{"compound": "Ga1 Li1 Pd2", "space_group": "I4/mmm, tetragonal", "method": "DFT-r2SCAN", "intrinsic resistivity at 300 K [μΩ cm]": 5.0}
{"compound": "Nb1 P1 Sn1 W1", "space_group": "Imm2, orthorhombic", "method": "DFT-r2SCAN", "intrinsic resistivity at 300 K [μΩ cm]": 23.1}
{"compound": "Cu1 Ge1 Zr1", "space_group": "I4/mmm, tetragonal", "method": "DFT-PBEsol", "intrinsic resistivity at 300 K [μΩ cm]": 13.2}
{"compound": "N4 O1 Ti8", "space_group": "P-4m2, tetragonal", "method": "DFT-r2SCAN", "intrinsic resistivity at 300 K [μΩ cm]": 86.0}
{"compound": "Mo1 Rh2 Ru4 Ta1", "space_group": "P4/mmm, tetragonal", "method": "DFT-r2SCAN", "intrinsic resistivity at 300 K [μΩ cm]": 15.4}